TlLaSe<sub>2</sub> (space group R-3m)
functional: r²SCAN+rVV10
cell volume (hexagonal axes, 12 atoms): 381.1 Å³

C (space group Fd-3m)
functional: LDA
cell volume: 44.07 Å³
number of atoms in the cell: 8

La2Ag4ZnIn3 (space group Amm2)
functional: PBEsol
unit cell volume: 458.6 Å³
number of atoms in the cell: 20

Sr<sub>2</sub>CoO<sub>2</sub>ClI (space group I4mm)
functional: PBEsol
conventional cell volume (14 atoms): 276.8 Å³

Al<sub>6</sub>AsSb<sub>5</sub> (space group Cm)
functional: PET-MAD-S 1.6 (machine-learned potential)
unit cell volume (24 atoms): 680.7 Å³

CaPd<sub>2</sub>CuAs (space group P4/nmm)
functional: r²SCAN+rVV10
volume of the conventional unit cell: 175.7 Å³
number of formula units Z: 2

Hf<sub>2</sub>ScMn<sub>3</sub>Ge<sub>3</sub> (space group Amm2)
functional: PET-OMat-S (machine-learned potential)
cell volume V (18 atoms): 289.7 Å³

CdZn<sub>31</sub>O<sub>16</sub>Se<sub>16</sub> (space group C2)
functional: r²SCANh
conventional cell volume: 2111 Å³
number of formula units Z: 2

α-W
functional: revPBE
unit cell volume: 32.77 Å³
number of atoms in the cell: 2

RuIrSi<sub>4</sub> (space group R-3m)
functional: PBEsol
unit cell volume (hexagonal axes): 269.2 Å³
number of atoms in the cell: 18
volume per atom: 14.96 Å³

SrAuGa (space group P6<sub>3</sub>/mmc)
functional: r2SCAN
volume of the unit cell: 151.5 Å³
number of atoms in the cell: 6

NaLiNb<sub>2</sub>O<sub>6</sub> (space group R3)
functional: PBE
unit cell volume (hexagonal axes): 353.4 Å³
number of atoms in the cell: 30
volume per atom: 11.78 Å³

Cu<sub>2</sub>HgSiSSe<sub>3</sub> (space group Cm)
functional: HSE06
conventional cell volume: 350.5 Å³
number of atoms in the cell: 16

Pd<sub>2</sub>Au<sub>2</sub>Sn (space group P3m1)
functional: MACE-MPA-0 (machine-learned potential)
volume of the unit cell: 98.39 Å³
number of formula units Z: 1
volume per atom: 19.68 Å³

Ca2GeSbBr5 (space group P3m1)
functional: r²SCAN+rVV10
volume of the conventional unit cell (9 atoms): 291.2 Å³

LiAgIn<sub>2</sub>Se<sub>3</sub>S (space group P1)
functional: HSE12s
cell volume: 210.6 Å³
number of formula units Z: 1